Calculated properties

Task: estimate the r²SCAN+rVV10 result for C4H5F2NO2 (space group P21/c).
Answer: B0 16 GPa

Task: estimate the r2SCAN result for Ca₂Ir₂Ge₂C (space group C2/m).
Answer: B0 88 GPa